Calculated properties

| Compound | Symmetry | Method | Result |
|---|---|---|---|
| SrInSi | C2/m | r2SCAN meta-GGA | partial DOS of Sr 4d states at E_F per eV and Sr atom 0.37; partial DOS of In 5s states at E_F per eV and In atom 0.050; partial DOS of In 5p states at E_F per eV and In atom 0.31; partial DOS of Si 3p states at E_F per eV and Si atom 0.20 |
| La2Mn3IrSi4 | P-4m2 | r2SCAN meta-GGA | partial DOS of La 5d states at E_F per eV and La atom 0.29; partial DOS of La 4f states at E_F per eV and La atom 0.074; partial DOS of Mn 3d states at E_F per eV and Mn atom 0.61; partial DOS of Ir 5d states at E_F per eV and Ir atom 0.45; partial DOS of Si 3p states at E_F per eV and Si atom 0.15 |
| HfNbC2 | P4/mmm, No. 123 | r2SCAN meta-GGA | partial DOS of Hf 5d states at E_F per eV and Hf atom 0.25; partial DOS of Nb 4d states at E_F per eV and Nb atom 0.52; partial DOS of C 2p states at E_F per eV and C atom 0.16 |
| SrPdZn11 | C2/m, No. 12 | r2SCAN meta-GGA | partial DOS of Sr 4d states at E_F per eV and Sr atom 1.08; partial DOS of Pd 4d states at E_F per eV and Pd atom 0.23; partial DOS of Zn 3d states at E_F per eV and Zn atom 0.009 |
| YCu4Ge2 | P42/mnm | r2SCAN meta-GGA | partial DOS of Y 4d states at E_F per eV and Y atom 0.58; partial DOS of Cu 3d states at E_F per eV and Cu atom 0.15; partial DOS of Ge 4s states at E_F per eV and Ge atom 0.035; partial DOS of Ge 4p states at E_F per eV and Ge atom 0.58 |
| Sr2YS3 | P-3m1, No. 164 | r2SCAN meta-GGA | partial DOS of Sr 4d states at E_F per eV and Sr atom 0.20; partial DOS of Y 4d states at E_F per eV and Y atom 0.81; partial DOS of S 3p states at E_F per eV and S atom 0.036 |
| Hf5Ru4Ir | P4/mmm | r2SCAN meta-GGA | partial DOS of Hf 5d states at E_F per eV and Hf atom 0.23; partial DOS of Ru 4d states at E_F per eV and Ru atom 0.27; partial DOS of Ir 5d states at E_F per eV and Ir atom 0.46 |
| EuSnTeO6 | P312, No. 149 | r2SCAN meta-GGA | partial DOS of Eu 5d states at E_F per eV and Eu atom 0.007; partial DOS of Eu 4f states at E_F per eV and Eu atom 2.76; partial DOS of Sn 5s states at E_F per eV and Sn atom 0.021; partial DOS of Sn 5p states at E_F per eV and Sn atom 0.002; partial DOS of Te 5s states at E_F per eV and Te atom 0.054; partial DOS of Te 5p states at E_F per eV and Te atom 0.002 |
| Ca3Ni7Pd2 | R-3m | r2SCAN meta-GGA | partial DOS of Ca 3d states at E_F per eV and Ca atom 0.14; partial DOS of Ni 3d states at E_F per eV and Ni atom 0.72; partial DOS of Pd 4d states at E_F per eV and Pd atom 0.29 |
| Y3PdAu2 | P4/mmm, No. 123 | r2SCAN meta-GGA | partial DOS of Y 4d states at E_F per eV and Y atom 0.75; partial DOS of Pd 4d states at E_F per eV and Pd atom 0.23; partial DOS of Au 5d states at E_F per eV and Au atom 0.097 |
| CeYS2F2 | P4mm | r2SCAN meta-GGA | partial DOS of Ce 5d states at E_F per eV and Ce atom 0.005; partial DOS of Ce 4f states at E_F per eV and Ce atom 0.079; partial DOS of Y 4d states at E_F per eV and Y atom 0.002; partial DOS of S 3p states at E_F per eV and S atom 0.001; partial DOS of F 2p states at E_F per eV and F atom 0.00 |
| Zr8Co2Ni | C2/m | r2SCAN meta-GGA | partial DOS of Zr 4d states at E_F per eV and Zr atom 0.74; partial DOS of Co 3d states at E_F per eV and Co atom 0.38; partial DOS of Ni 3d states at E_F per eV and Ni atom 0.57 |
| MoPt6Zn | P4/mmm, No. 123 | r2SCAN meta-GGA | partial DOS of Mo 4d states at E_F per eV and Mo atom 1.16; partial DOS of Pt 5d states at E_F per eV and Pt atom 0.45; partial DOS of Zn 3d states at E_F per eV and Zn atom 0.002 |
| Ti2CBi | R-3m, No. 166 | r2SCAN meta-GGA | partial DOS of Ti 3d states at E_F per eV and Ti atom 1.08; partial DOS of C 2p states at E_F per eV and C atom 0.044; partial DOS of Bi 6s states at E_F per eV and Bi atom 0.025; partial DOS of Bi 6p states at E_F per eV and Bi atom 0.37 |
| La2Ag6Al9 | P6/mmm, No. 191 | r2SCAN meta-GGA | partial DOS of La 5d states at E_F per eV and La atom 0.52; partial DOS of La 4f states at E_F per eV and La atom 0.078; partial DOS of Ag 4d states at E_F per eV and Ag atom 0.046; partial DOS of Al 3p states at E_F per eV and Al atom 0.29 |
| SrMgPtGa2 | Imm2, No. 44 | r2SCAN meta-GGA | partial DOS of Sr 4d states at E_F per eV and Sr atom 0.65; partial DOS of Pt 5d states at E_F per eV and Pt atom 0.28; partial DOS of Ga 4s states at E_F per eV and Ga atom 0.054; partial DOS of Ga 4p states at E_F per eV and Ga atom 0.65 |
| AgAu5Zn3 | P6_3/mcm, No. 193 | r2SCAN meta-GGA | partial DOS of Ag 4d states at E_F per eV and Ag atom 0.040; partial DOS of Au 5d states at E_F per eV and Au atom 0.067; partial DOS of Zn 3d states at E_F per eV and Zn atom 0.005 |
| Ba4SnTeBr2 | P2/m | r2SCAN+rVV10 | partial DOS of Ba 5d states at E_F per eV and Ba atom 0.20; partial DOS of Sn 5s states at E_F per eV and Sn atom 0.00; partial DOS of Sn 5p states at E_F per eV and Sn atom 0.51; partial DOS of Te 5s states at E_F per eV and Te atom 0.00; partial DOS of Te 5p states at E_F per eV and Te atom 0.003; partial DOS of Br 4p states at E_F per eV and Br atom 0.006 |
| Co6AlGe | P4/mmm, No. 123 | r2SCAN meta-GGA | partial DOS of Co 3d states at E_F per eV and Co atom 0.66; partial DOS of Al 3p states at E_F per eV and Al atom 0.32; partial DOS of Ge 4s states at E_F per eV and Ge atom 0.093; partial DOS of Ge 4p states at E_F per eV and Ge atom 0.42 |
| Sr4Pt4Si | P42/n | r2SCAN meta-GGA | partial DOS of Sr 4d states at E_F per eV and Sr atom 0.33; partial DOS of Pt 5d states at E_F per eV and Pt atom 0.20; partial DOS of Si 3p states at E_F per eV and Si atom 0.55 |
| YMg4Pd | Pmma, No. 51 | r2SCAN meta-GGA | partial DOS of Y 4d states at E_F per eV and Y atom 1.45; partial DOS of Pd 4d states at E_F per eV and Pd atom 0.11 |
| ZrCuGa | Imm2, No. 44 | r2SCAN meta-GGA | partial DOS of Zr 4d states at E_F per eV and Zr atom 1.12; partial DOS of Cu 3d states at E_F per eV and Cu atom 0.14; partial DOS of Ga 4s states at E_F per eV and Ga atom 0.012; partial DOS of Ga 4p states at E_F per eV and Ga atom 0.22 |
| LaYAl2 | Fm-3m, No. 225 | r2SCAN meta-GGA | partial DOS of La 5d states at E_F per eV and La atom 0.35; partial DOS of La 4f states at E_F per eV and La atom 0.080; partial DOS of Y 4d states at E_F per eV and Y atom 0.42; partial DOS of Al 3p states at E_F per eV and Al atom 0.16 |
| YAu2Zn6 | P4/mmm, No. 123 | r2SCAN meta-GGA | partial DOS of Y 4d states at E_F per eV and Y atom 0.78; partial DOS of Au 5d states at E_F per eV and Au atom 0.074; partial DOS of Zn 3d states at E_F per eV and Zn atom 0.006 |
| MnGa2 | P4/mmm, No. 123 | r2SCAN meta-GGA | partial DOS of Mn 3d states at E_F per eV and Mn atom 0.98; partial DOS of Ga 4s states at E_F per eV and Ga atom 0.012; partial DOS of Ga 4p states at E_F per eV and Ga atom 0.22 |
| Fe3Ga4 | C2/m, No. 12 | r2SCAN meta-GGA | partial DOS of Fe 3d states at E_F per eV and Fe atom 0.54; partial DOS of Ga 4s states at E_F per eV and Ga atom 0.029; partial DOS of Ga 4p states at E_F per eV and Ga atom 0.16 |
| Sc3SnN | Pm-3m | r2SCAN meta-GGA | partial DOS of Sc 3d states at E_F per eV and Sc atom 0.84; partial DOS of Sn 5s states at E_F per eV and Sn atom 0.009; partial DOS of Sn 5p states at E_F per eV and Sn atom 0.12; partial DOS of N 2p states at E_F per eV and N atom 0.050 |
| Fr3Cu2Br7 | I4/mmm, No. 139 | r2SCAN+rVV10 | partial DOS of Cu 3d states at E_F per eV and Cu atom 0.54; partial DOS of Br 4p states at E_F per eV and Br atom 0.24 |
| HfRhPtAu | I-4m2, No. 119 | r2SCAN meta-GGA | partial DOS of Hf 5d states at E_F per eV and Hf atom 0.38; partial DOS of Rh 4d states at E_F per eV and Rh atom 0.45; partial DOS of Pt 5d states at E_F per eV and Pt atom 0.20; partial DOS of Au 5d states at E_F per eV and Au atom 0.089 |
| Ti4IrZn | P4/mmm, No. 123 | r2SCAN meta-GGA | partial DOS of Ti 3d states at E_F per eV and Ti atom 0.64; partial DOS of Ir 5d states at E_F per eV and Ir atom 0.21; partial DOS of Zn 3d states at E_F per eV and Zn atom 0.015 |
| V2MoFe | P4/mmm, No. 123 | r2SCAN meta-GGA | partial DOS of V 3d states at E_F per eV and V atom 0.69; partial DOS of Mo 4d states at E_F per eV and Mo atom 0.28; partial DOS of Fe 3d states at E_F per eV and Fe atom 0.35 |
| Mg3Pd6Pt | P2_1/m, No. 11 | r2SCAN meta-GGA | partial DOS of Pd 4d states at E_F per eV and Pd atom 0.44; partial DOS of Pt 5d states at E_F per eV and Pt atom 0.92 |